r²SCAN run on Fe-Ni-Zn compound FeNi15Zn4 (P-1, No. 2) (remark: the magnetic order is undecided) finished: magnetic moment per formula unit = 12.38 μB
r²SCAN run on Th-Rh-Pb compound Th2Rh2Pb (P4/mbm, No. 127) finished: total magnetic moment = 0.00 μB/formula unit
HSE run on Hf2AgN (hafnium silver nitride) (Cmcm, No. 63) finished: net magnetic moment = 0.00 μB per formula unit
r²SCAN run on Mn4PbGe (manganese lead germanide) (P4/nmm, No. 129) finished: magnetic moment = 0.71 μB/formula unit
r²SCAN+U run on BiMnRuO6 (bismuth manganese ruthenium oxide) (P42nm, No. 102) finished: total spin moment = 1.96 μB per formula unit
GGA-PBE run on HfWC2 (hafnium tungsten carbide) (P63/mmc, No. 194) finished: total spin moment per formula unit = 0.00 μB
r²SCAN run on V2CoB2H (P4/mbm, No. 127) finished: magnetic moment = 1.68 μB per formula unit
GGA-PBEsol run on CaInFeF6 (calcium indium iron fluoride) (P3m1, No. 156) (remark: another spin order may be lower) finished: net magnetic moment = 5.00 μB per formula unit
GGA-PBE run on V3NiAl2B (vanadium nickel aluminum boride) (Fd-3m, No. 227) finished: total magnetic moment per formula unit = 0.00 μB
r²SCAN run on Mn3Ir4 (R3) finished: net magnetic moment = 0.00 μB/formula unit
r²SCAN run on CsNaCrN2 (cesium sodium chromium nitride) (C2/m, No. 12) finished: net magnetic moment = 0.00 μB/formula unit
r²SCAN run on Bi3In2Ga3O12 (Ia-3d) finished: total magnetization per formula unit = 0.00 μ_B
r²SCAN+rVV10 run on Ba2NF (R-3m, No. 166) finished: total spin moment per formula unit = 0.00 μB
r²SCAN run on Sc2MnGaC (P4/mmm) finished: magnetic moment per formula unit = 0.00 μB
r²SCAN+rVV10 run on lanthanum copper oxysulfide (P4/nmm, No. 129) finished: total magnetic moment = 0.00 μB per formula unit
r²SCAN run on Sc7Pt2Te2 (scandium platinum telluride) (Imm2, No. 44) finished: magnetic moment = 0.72 μB/formula unit
r²SCAN+rVV10 run on mercury(II) hydroxide fluoride (P212121, No. 19) finished: total spin moment = 0.00 μB/formula unit
r²SCAN run on BaSrO2 (P4/nmm) finished: magnetic moment = 0.00 μB/formula unit
r²SCAN run on Eu2(AsO4)(CO3) (P-1, No. 2) finished: total magnetic moment = 13.00 μB/formula unit
DFT-LDA run on Ni-Co-Al compound NiCoAl (F-43m, No. 216) (remark: another spin order may be lower) finished: magnetic moment = 1.28 μB per formula unit
r²SCAN+rVV10 run on In2TeS (R3m, No. 160) finished: magnetic moment = 0.00 μB/formula unit
r²SCAN run on Y2Bi12SnRuO24 (R-3, No. 148) finished: magnetic moment per formula unit = 0.00 μB
r²SCAN run on RbCu3PdO6 (P-3m1) (remark: the magnetic order is undecided) finished: total magnetic moment per formula unit = 2.00 μB
HSE run on Mn2Co3Si (manganese cobalt silicide) (Cmmm, No. 65) finished: total spin moment = 9.97 μB per formula unit